According to LAK, ordered BaMg<sub>0.5</sub>Zn<sub>0.5</sub>As<sub>2</sub> (I-4m2) (remark: doubtful: it includes the strain energy of another functional's geometry) has a formation energy from the elements of -0.82 eV/atom. At the DFT-r2SCAN level, Ge2 Ir2 La1 (P4/nmm) shows a formation energy from the elements of -0.87 eV/atom. According to DFT-r2SCAN, Mg2Co3Zn (R-3m) has a formation energy from the elements of -0.04 eV/atom. According to DFT (LDA), Br4 Cl2 Ge1 Rb2 (C2/m) (remark: doubtful: it includes the strain energy of another functional's geometry) has a formation energy from the elements of -1.46 eV/atom. At the r2SCAN+rVV10 level, Cs5 F2 S4 Sb1 (Amm2) shows a formation energy from the elements of -1.66 eV/atom. According to DFT-r2SCAN, IrSbAs (P21/c) has a formation energy from the elements of -0.42 eV/atom. At the DFT-PBEsol level, ordered Cs<sub>0.5</sub>Rb<sub>1.5</sub>MgSn (Pm) shows a formation energy from the elements of -0.16 eV/atom. At the r2SCAN+U level, F6 Pu1 Zr1 (R-3m) shows a formation energy from the elements of -3.86 eV/atom. At the DFT-r2SCAN level, CsCl-type AuZn shows a formation energy from the elements of -0.22 eV/atom. In the lab, it shows a formation enthalpy of -46.1 kJ/mol (298 K). According to DFT-r2SCAN, CsAgSnF6 (P312) has a formation energy from the elements of -2.52 eV/atom. At the MACE-MPA-0 (machine-learned potential) level, ordered AlP<sub>0.4</sub>Sb<sub>0.6</sub> (Imm2) shows a formation energy from the elements of -0.30 eV/atom. At the optB88-vdW level, Cu3 Ir2 Mo3 (R32) (remark: doubtful: it includes the strain energy of another functional's geometry) shows a formation energy from the elements of 0.11 eV/atom. At the DFT-r2SCAN level, Ag1 Ba2 Cu1 P2 (P-6m2) shows a formation energy from the elements of -0.86 eV/atom. According to DFT-r2SCAN, MgTiWO6 (R3) has a formation energy from the elements of -2.78 eV/atom. According to DFT-HSE06, Bi1 O4 Sc7 Te8 (I4mm) (remark: doubtful: it includes the strain energy of another functional's geometry) has a formation energy from the elements of -1.80 eV/atom. According to PET-OMAD-S (machine-learned potential), PdAu4 (Immm) has a formation energy from the elements of -0.06 eV/atom. According to DFT-HSE06, Ag1 O3 Sb1 (R-3c) has a formation energy from the elements of -0.91 eV/atom. At the vdW-DF-cx level, CSi5 (R32) (remark: doubtful: it includes the strain energy of another functional's geometry) shows a formation energy from the elements of 0.24 eV/atom. At the PET-OMAD-S (machine-learned potential) level, Al3 As5 Ga4 P2 (R3m) shows a formation energy from the elements of -0.39 eV/atom. According to r2SCAN+U, Cs2 I6 U1 (Fm-3m) has a formation energy from the elements of -1.48 eV/atom. According to DFT-r2SCAN, LaNbPt2Sn2 (Pmn21) has a formation energy from the elements of -0.87 eV/atom. At the DFT-r2SCAN level, CuInCr4Te8 (F-43m) shows a formation energy from the elements of -0.43 eV/atom. At the DFT-PBEsol level, K2 S2 Te1 (Cmc2<sub>1</sub>) shows a formation energy from the elements of -0.84 eV/atom. According to DFT-r2SCAN, CaSb3F15 (P212121) has a formation energy from the elements of -2.80 eV/atom. At the DFT-r2SCAN level, Co3 Te4 Zn1 (P-43m) shows a formation energy from the elements of -0.13 eV/atom. At the DFT-r2SCAN level, As1 Co5 Cr1 (P4/mmm) shows a formation energy from the elements of 0.16 eV/atom. According to DFT-r2SCAN, Cs1 Ga1 P1 (Immm) has a formation energy from the elements of -0.49 eV/atom. At the r2SCAN+U level, Cu1 F7 Na2 Sc1 (Pnma) shows a formation energy from the elements of -3.17 eV/atom. According to vdW-DF-cx, Mo4 Nb3 Ti2 (P-3m1) has a formation energy from the elements of -0.10 eV/atom. At the DFT-r2SCAN level, Ni2 Sc1 Sn2 Ti1 (R3m) shows a formation energy from the elements of -0.61 eV/atom. At the DFT-r2SCAN level, As1 Cu1 Ge1 Ti1 (P4/nmm) shows a formation energy from the elements of -0.46 eV/atom. At the DFT-r2SCAN level, ZnAl4As4Se (R3m) shows a formation energy from the elements of -0.67 eV/atom.